DFT results

cubic CuGa2Ir (space group #225)
functional: r²SCAN
net magnetic moment: 0.00 μB/formula unit

rambergite (MnS)
functional: PBEsol+SOC
remark: not the ground state
magnetic moment: 4.89 μB per formula unit

Sr5CuO3(O2)3 (space group P2/m)
functional: r²SCAN+U+rVV10
total spin moment: 0.00 μB per formula unit

Cr2Te3 (space group R-3)
functional: LDA
magnetic moment: 5.96 μB/formula unit

Sc3Nb3C5 (space group Cm)
functional: r²SCAN
magnetic moment per formula unit: 0.00 μB

monoclinic CoNpO5Sr (space group #15)
functional: r²SCAN+U
total magnetic moment per formula unit: 4.0 μB

triclinic BiO48Sc7Sr16W8 (space group #2)
functional: r²SCAN+U
remark: the magnetic order is undecided
magnetic moment per formula unit: 8.0 μB

TiO2 (space group P-3m1)
functional: HSE06
magnetic moment: 0.00 μB/formula unit

tetragonal Bi2BrEuO4 (space group #123)
functional: r²SCAN
total magnetic moment: 0.00 μB per formula unit

tetragonal AsSnSr (space group #129)
functional: PBEsol
net magnetic moment: 0.00 μB/formula unit

tetragonal O6RaSrTi2 (space group #123)
functional: r²SCANh
magnetic moment: 0.00 μB/formula unit

BaCaCoN2 (space group C2/m)
functional: r²SCAN
total spin moment: 0.00 μB per formula unit

tetragonal AgAlCd2S4 (space group #121)
functional: r²SCANh
magnetic moment: 0.00 μB per formula unit

cubic AuNNi3 (space group #221)
functional: PBEsol
remark: the magnetic order is undecided
total moment μ_tot: 0.56 μB per formula unit

trigonal Al3BeCaLaSi4 (space group #156)
functional: r²SCAN
net moment: 0.00 μB/formula unit

Tl5Bi3O (space group I4/mcm)
functional: r²SCAN+rVV10
total spin moment per formula unit: 0.00 μB